Calculated properties

Within r2SCAN+U, La2MnVO6 (P2_1/c) is found to have a valence-band effective DOS at 300 K of 2.7e+19 cm⁻³, an energy separation to the next valence band of the same spin of 0.01 eV and an energy separation between the spin-up and spin-down valence-band maxima of 2.11 eV.

Within r2SCAN+U, Ag3FeF7 (Cm) is found to have a valence-band effective DOS at 300 K of 4.3e+20 cm⁻³, an energy separation to the next valence band of the same spin of 0.34 eV and an energy separation between the spin-up and spin-down valence-band maxima of 0.31 eV.

Within r2SCAN+U, BaSrYWO6 (P2) is found to have a valence-band effective DOS at 300 K of 2.6e+20 cm⁻³, an energy separation to the next valence band of the same spin of 0.00 eV and an energy separation between the spin-up and spin-down valence-band maxima of 2.32 eV.

C30H24CoN4O8 (P-1) was studied in r2SCAN+rVV10, where its valence-band effective DOS at 300 K equals 6.4e+20 cm⁻³, its energy separation to the next valence band of the same spin equals 0.05 eV and its energy separation between the spin-up and spin-down valence-band maxima equals 0.30 eV.

Within r2SCAN+U+rVV10, Cs2NaVBr6 (Fm-3m) is found to have a valence-band effective DOS at 300 K of 3.1e+20 cm⁻³, an energy separation to the next valence band of the same spin of 0.04 eV and an energy separation between the spin-up and spin-down valence-band maxima of 0.18 eV.

Within r2SCAN+U, cubic rubidium hexafluoromanganate(IV) is found to have a valence-band effective DOS at 300 K of 5.2e+21 cm⁻³, an energy separation to the next valence band of the same spin of 0.00 eV and an energy separation between the spin-up and spin-down valence-band maxima of 0.26 eV.

Within DFT-r2SCAN, LiCu(SO4)(OH) (P2_1/m) is found to have a valence-band effective DOS at 300 K of 6.5e+20 cm⁻³, an energy separation to the next valence band of the same spin of 0.10 eV and an energy separation between the spin-up and spin-down valence-band maxima of 0.01 eV.

Ca2V(PO4)(P2O7) (P2_1/c) was studied in r2SCAN+U, where its valence-band effective DOS at 300 K equals 1.1e+21 cm⁻³, its energy separation to the next valence band of the same spin equals 0.00 eV and its energy separation between the spin-up and spin-down valence-band maxima equals 1.27 eV.